When bismuth selenoiodide (BiSeI) in P2/m is calculated with r2SCAN+rVV10, the cell volume is 434.0 Å³ and the number of atoms in the cell is 12.